DFT results

PET-OMat-S (machine-learned potential) run on bcc Nb finished: volume of the unit cell (2 atoms) = 36.58 Å³
r2SCAN+D3(BJ) run on BiK₄SbZn (R3m) finished: volume of the unit cell (hexagonal axes) = 892.8 Å³, number of formula units Z = 3
PET-OMAD-S (machine-learned potential) run on Al₃As₃Ga₂InP₃ (P1) finished: volume of the unit cell (Z = 2) = 536.3 Å³
DFT (PBEsol) run on Ba₂CuPd (R3m) finished: volume of the unit cell (hexagonal axes) = 418.5 Å³, number of formula units Z = 3
r2SCAN meta-GGA run on Li5AuO4 (C2/m) finished: volume of the unit cell (Z = 2) = 203.2 Å³
DFT-LDA run on Ag₄SSe₃Sn₂Te₂ (P1) finished: volume of the unit cell = 328.0 Å³, number of formula units Z = 1, volume per atom = 27.33 Å³
MACE-MPA-0 (machine-learned potential) run on N₂OSnTi₄ (Amm2) finished: volume of the unit cell = 191.0 Å³, number of atoms in the cell = 16, volume per atom = 11.94 Å³
PET-OMAD-S (machine-learned potential) run on Ti2CuAl (P4/mmm) finished: volume of the unit cell (4 atoms) = 58.96 Å³
PBE0 run on Al₂O₄Zn spinel (Fd3̄m) finished: volume of the unit cell (56 atoms) = 527.5 Å³
r2SCAN+rVV10 run on Mg2C3 (Pnnm) finished: volume of the unit cell = 123.9 Å³, number of formula units Z = 2
rVV10 run on C₁₈H₁₀S₄ (P1̄) (remark: doubtful: the cell isn't fully relaxed) finished: volume of the unit cell (Z = 1) = 377.1 Å³
LAK run on Ca2SnO4 (Pbam) finished: volume of the unit cell (Z = 2) = 185.9 Å³, volume per atom = 13.28 Å³